Calculations on CuFeCr4S8 (space group F-43m) with r²SCAN shifted to the HSE06 gap yield an α_direct at λ = 589 nm of 40 per μm and a photovoltaic efficiency limit of a 0.5 μm film from direct optical transitions of 20.1 %.

Calculations on triclinic Au5SbS4 (space group P-1) with r²SCAN+rVV10 yield a calculated direct band gap of 0.96 eV.